Calculations on cesium cerium fluoride (Cs2CeF6) in #164 with DFT-r2SCAN yield a mean Bader atomic volume of cesium of 34.6 Å3, a mean Bader atomic volume of cerium of 15.7 Å3 and a mean Bader atomic volume of fluorine of 17.0 Å3.
With r²SCAN+rVV10, we obtain for C4H4CdN4O6 in #14 a mean Bader atomic volume of cadmium of 14.4 Å3, a mean Bader atomic volume of carbon of 9.3 Å3, a mean Bader atomic volume of oxygen of 15.0 Å3, a mean Bader atomic volume of nitrogen of 9.5 Å3 and a mean Bader atomic volume of hydrogen of 5.3 Å3.
With r²SCAN+rVV10, we obtain for SeTe in #225 a mean Bader atomic volume of tellurium of 28.6 Å3 and a mean Bader atomic volume of selenium of 24.8 Å3.
With r²SCAN+rVV10, we obtain for cesium scandium sulfide (Cs6ScS4) in #186 a mean Bader atomic volume of cesium of 42.2 Å3, a mean Bader atomic volume of scandium of 11.6 Å3 and a mean Bader atomic volume of sulfur of 39.5 Å3.